{"compound": "tetragonal Fe2MgSc3", "space_group": "#123", "method": "r²SCAN", "volume [Å³ per atom]": 19}
{"compound": "SrMgPtAg", "space_group": "R3m", "method": "r²SCAN", "field gradient Vzz (Sr) [×10²¹ V/m²]": -5.34, "field gradient's asymmetry (Sr)": 0.00, "quadrupole coupling size (Sr) [MHz]": 39.4, "highest NQR line (Sr) [MHz]": 6.56, "field gradient Vzz (Mg) [×10²¹ V/m²]": 2.67, "field gradient's asymmetry (Mg)": 0.00}
{"compound": "Ti5Pb", "space_group": "Cmmm", "method": "MACE-MPA-0 (machine-learned potential)", "remark": "doubtful: it relaxed to a cell whose proportions differ from the given one's by over 8%", "energy of formation [eV per atom]": 0.0}
{"compound": "triclinic O5PPbSb", "space_group": "#2", "method": "HSE", "calculated least direct gap [eV]": 4.52, "calculated band gap with spin-orbit coupling [eV]": 3.73, "calculated least direct gap with spin-orbit coupling [eV]": 4.23}
{"compound": "monoclinic ordered PbSnSe0.5Te1.5(010) surface", "space_group": "#12", "system": "8.9 Å film", "method": "GGA-PBEsol", "surface ionization energy [eV]": 4.4}
{"compound": "LaRhPdAs2", "space_group": "P4/nmm", "method": "r²SCAN", "volume [Å³ per atom]": 19}
{"compound": "monoclinic AsInS", "space_group": "#11", "system": "+2.4% uniaxial strain along [100], other dimensions held", "method": "GGA-PBEsol", "remark": "doubtful: differences from other cells or methods may come from unequal k-meshes, smearings or other settings", "lowest optical phonon at the zone centre (negative if imaginary) [cm⁻¹]": 27.88}
{"compound": "tetragonal ordered W0.5Mo0.5Pd2", "space_group": "#123", "method": "r²SCAN", "volume [Å³ per atom]": 15}
{"compound": "tetragonal Hf2La2O5S2", "space_group": "#139", "method": "r²SCAN", "remark": "without LO-TO splitting", "top optical phonon [cm⁻¹]": 868}
{"compound": "monoclinic Mn2Na3Te4", "space_group": "#15", "method": "HSE", "calculated band gap [eV]": 0.0}
{"compound": "stillwellite-type BGeLaO5", "space_group": "#144", "method": "r²SCAN", "mean linear thermal expansion (100 K) [ppm/K]": 1.7, "mean linear thermal expansion (200 K) [ppm/K]": 3.2, "mean linear thermal expansion (300 K) [ppm/K]": 4.2, "mean linear thermal expansion (400 K) [ppm/K]": 4.9, "mean linear thermal expansion (500 K) [ppm/K]": 5.3, "mean linear thermal expansion (700 K) [ppm/K]": 5.8}
{"compound": "monoclinic FrRbTe5", "space_group": "#8", "method": "r2SCAN+rVV10 shifted to the HSE06 gap", "calculated onset above band gap [eV]": 0.26, "onset of direct absorption at 10 per μm [eV]": 1.34, "efficiency of an ideal solar cell 0.5 μm thick by direct absorption [%]": 24.1}
{"compound": "Ca3Ag2Sn", "space_group": "P-3m1", "method": "r²SCAN", "states at Fermi level with spin-orbit coupling [per eV per atom]": 0.30}
{"compound": "orthorhombic AgO4PtRh", "space_group": "#74", "system": "at 600 K", "method": "r²SCAN", "frequency below which heat is carried in 100 nm grains (50%) [cm-1]": 144, "frequency below which heat is carried in 100 nm grains (90%) [cm-1]": 313}
{"compound": "amorphous Zr2Al2O7", "system": "Sn on Al's site, mean over sites", "method": "HSE", "remark": "this method missed its lab check; a learned potential made the glass; only 2 of 6 sites gave a value", "vertical level above valence band (charge +1 to 0) [eV]": 4.69, "vertical level below conduction band (charge +1 to 0) [eV]": 0.33}
{"compound": "tetragonal Er2PbPt2Sm3", "space_group": "#121", "system": "hydrogen interstitial (H_i)", "method": "r²SCAN", "remark": "4f moments left out", "binding energy of one added H atom [eV]": 1.17, "volume that one added H atom takes up [Å³]": -0.8, "change of the cell's net moment with one H atom added [μB]": 0.00}
{"compound": "a-Sb–Se (41 at.% Sb and 59 at.% Se)", "method": "r2SCAN+rVV10", "remark": "a learned potential made the glass", "harmonic heat capacity (500 K) [J/(g K)]": 0.255, "harmonic heat capacity (600 K) [J/(g K)]": 0.256}
{"compound": "rhombohedral CdIrO6Sr3", "space_group": "#167", "method": "r²SCAN", "mean on site force constant (Sr) [N/m]": 108, "mean on site force constant (Cd) [N/m]": 143, "mean on site force constant (Ir) [N/m]": 626, "mean on site force constant (O) [N/m]": 146}
{"compound": "hexagonal AlPtTi", "space_group": "#194", "method": "r²SCAN", "nearest neighbours (Pt–Al) [Å]": 2.51, "nearest neighbours (Ti–Al) [Å]": 2.77, "nearest neighbours (Ti–Pt) [Å]": 2.86}
{"compound": "orthorhombic CdHg2SeTe2", "space_group": "#44", "system": "neutral tellurium interstitial (Te_i), 30-atom cell, from the pure elements", "method": "HSE", "remark": "doubtful: it includes the strain energy of another functional's geometry", "defect formation energy [eV]": 1.2}
{"compound": "cubic RhSn(100) surface", "space_group": "#198", "method": "r²SCAN", "surface energy [J/m²]": 1.1}
{"compound": "CuTaSn", "space_group": "P63/mmc", "method": "HISS", "density of states within about 0.2 eV of the Fermi level [states/eV per atom]": 0.587}
{"compound": "triclinic SiTe3Tl3", "space_group": "#2", "method": "r2SCAN+rVV10", "calculated least direct gap [eV]": 1.22, "calculated band gap with spin-orbit coupling [eV]": 1.01}
{"compound": "GdSi on InGaAs2(001)", "method": "r²SCAN", "interface energy [J/m²]": -0.166}